According to r²SCAN, SrBiVO5 (space group No. 2) (at T = 300 K) has a median free path of the heat carriers of 24 nm, a median group velocity v_g of the heat carriers of 2.3 km s⁻¹ and a median phonon scattering time for heat-carrying modes of 9.8 ps.

According to r²SCAN, the (100) surface of LaPdIn4 (space group Cmcm) (ending in LaPdIn4 over LaPdIn4) has an outward relaxation of surface La atoms relative to the slab center of -0.08 Å and an outward relaxation of surface Pd atoms relative to the slab center of -0.17 Å.